## NaLiIBr [P3m1]
hybrid DFT (HSE06) results
net moment per formula unit: 0.00 μB

## Ca2Hf3S8 [Pbam]
DFT (r2SCAN) results
magnetic moment: 0.00 μB per formula unit

## CoMnO3 [R3]
SOGGA results
remark: another spin order may be lower
total magnetic moment per formula unit: 2.0 μB

## K2Mg2Te3 [Cmme]
DFT (r2SCAN) results
total magnetic moment: 0.00 μB per formula unit

## BaPt3Zn2 [P6/mmm]
optB86b-vdW results
magnetic moment: 0.00 μB per formula unit

## ScAlNb2Te6 [P-3m1]
HSE06+D3 results
net magnetic moment per formula unit: 0.00 μB

## La3Mn5HfO14 [P321]
DFT (r2SCAN) results
remark: another spin order may be lower
magnetic moment: 20.0 μB/formula unit

## ThRu4As10P2 [Imm2]
DFT (r2SCAN) results
net moment per formula unit: 0.00 μB

## Cr2Ru3Rh3Zn4 [Pmmm]
DFT (PBEsol) results
remark: doubtful; another spin order may be lower
magnetic moment: 2.66 μB per formula unit

## TiCo3 [R-3m]
optB88-vdW results
magnetic moment: 2.49 μB per formula unit

## Au2Sn3 [P63/mmc]
DFT (r2SCAN) results
net moment: 0.00 μB/formula unit

## Cs3Co2O5 [Cm]
r²SCAN+U results
net moment: 0.00 μB per formula unit

## Ta8InTe [Cmcm]
r²SCAN+rVV10 results
net moment per formula unit: 0.00 μB

## Rh5Bi8 [P2/m]
r²SCAN+rVV10 results
total magnetic moment per formula unit: 0.00 μB

## Co4Pd [R-3m]
r²SCAN+rVV10 results
magnetic moment: 7.7 μB per formula unit

## TlLuO2 [R-3m]
r²SCAN+rVV10 results
total spin moment: 0.00 μB per formula unit